Computed values

r2SCAN run on φ-AgIn2 in I4/mcm, no. 140 finished: per cent change in a-axis length for a unit-cell volume change of 1 per cent = 0.33, per cent change in c-axis length for a unit-cell volume change of 1 per cent = 0.34
r2SCAN+U run on melilite-type Ba2FeGe2O7 finished: per cent change in a-axis length for a unit-cell volume change of 1 per cent = 0.29, per cent change in c-axis length for a unit-cell volume change of 1 per cent = 0.42
r2SCAN run on BaCu2O2 in I4_1/amd, no. 141 finished: per cent change in a-axis length for a unit-cell volume change of 1 per cent = 0.47, per cent change in c-axis length for a unit-cell volume change of 1 per cent = 0.07
r2SCAN run on Sr3MgSb2O9 in P-3m1, no. 164 finished: per cent change in a-axis length for a unit-cell volume change of 1 per cent = 0.34, per cent change in c-axis length for a unit-cell volume change of 1 per cent = 0.32
r2SCAN run on danburite (CaSi2B2O8) finished: per cent change in a-axis length for a unit-cell volume change of 1 per cent = 0.50, Δb/b (%) per 1% ΔV/V = 0.23, per cent change in c-axis length for a unit-cell volume change of 1 per cent = 0.28
r2SCAN run on BiCuO3 in Pnma finished: per cent change in a-axis length for a unit-cell volume change of 1 per cent = 0.30, Δb/b (%) per 1% ΔV/V = 0.16, per cent change in c-axis length for a unit-cell volume change of 1 per cent = 0.54
r2SCAN run on Cu2Al2SeS3 in C2 finished: per cent change in a-axis length for a unit-cell volume change of 1 per cent = 0.31, Δb/b (%) per 1% ΔV/V = 0.35, per cent change in c-axis length for a unit-cell volume change of 1 per cent = 0.36
r2SCAN run on Rb2GeSi3O9 in P6_3/m, no. 176 finished: per cent change in a-axis length for a unit-cell volume change of 1 per cent = 0.40, per cent change in c-axis length for a unit-cell volume change of 1 per cent = 0.19
r2SCAN run on ZrPd in Cmcm, no. 63 finished: per cent change in a-axis length for a unit-cell volume change of 1 per cent = 0.55, Δb/b (%) per 1% ΔV/V = 0.31, per cent change in c-axis length for a unit-cell volume change of 1 per cent = 0.14
r2SCAN run on Sr3In(BO3)3 in R-3, no. 148 finished: per cent change in a-axis length for a unit-cell volume change of 1 per cent = 0.40, per cent change in c-axis length for a unit-cell volume change of 1 per cent = 0.19